When trigonal GaYN2 in P3m1 is calculated with GGA-PBEsol (remark: doubtful), the mean electronic relative permittivity is 7.385 and the long-wavelength refractive index (mean over directions) is 2.717. We ran GGA-PBEsol on trigonal NaK2Cl3 in P-3m1 ((0001) in-plane biaxial strain of +1.2%) and found that its mean electronic relative permittivity is 2.388, its long-wavelength refractive index (mean over directions) is 1.545 and its birefringence (extraordinary less ordinary index) is 0.000. We ran GGA-PBE on trigonal ScInCu2O4 in P-3m1 (remark: doubtful) and found that its mean electronic relative permittivity is 5.657 and its long-wavelength refractive index (mean over directions) is 2.378. We ran GGA-PBEsol on trigonal GaBP2 in P3m1 (remark: doubtful) and found that its mean electronic relative permittivity is 10.52, its mean lattice thermal conductivity at 300 K is 54.01 W/(m K), its lattice thermal conductivity across the c axis at 300 K is 59.16 W/(m K), its lattice thermal conductivity along the c axis at 300 K is 43.70 W/(m K), its mean lattice thermal conductivity at 300 K with a single isotope of each element is 57.05 W/(m K) and its long-wavelength refractive index (mean over directions) is 3.244. When tetragonal Zn2CdSSe2 in I-4m2 (using the MgZn2SSe2 cell parameters) is calculated with GGA-PBEsol (remark: doubtful), the mean electronic relative permittivity is 7.152 and the long-wavelength refractive index (mean over directions) is 2.674. When cubic ZnMgK2F6 in Fm-3m is calculated with DFT-LDA, the mean electronic relative permittivity is 2.269, the long-wavelength refractive index (mean over directions) is 1.506 and the birefringence (extraordinary less ordinary index) is 0.000. When SiGe5N8 in I-4 is calculated with GGA-PBEsol, the mean electronic relative permittivity is 5.534, the long-wavelength refractive index (mean over directions) is 2.353 and the birefringence (extraordinary less ordinary index) is -0.003. When unstrained BaZrO3 (Pm-3m) is measured, the electronic permittivity is 4. We ran GGA-PBEsol on cubic barium zirconium oxide (-0.8% [111] uniaxial strain) and found that its mean electronic relative permittivity is 4.918.